We ran DFT-r2SCAN on KNaS (#62) (keeping the KCuS lattice) and found that its frequency of the lowest Γ-point optical mode (negative values denote imaginary frequencies) is -130.6 cm^-1.
When ordered Zr₀.₅Ti₀.₅N (#187) is calculated with DFT-PBEsol, the bulk modulus B0 is 272 GPa.